Calculated properties

PBE+D3(BJ) predicts that Y2Se2HI (Pmm2) has a cell volume (6 atoms) of 139.8 Å³.
DFT-r2SCAN gives silica (R-3m, no. 166) a volume of the unit cell (hexagonal axes, Z = 12) of 540.7 Å³ and a volume per atom of 15.02 Å³.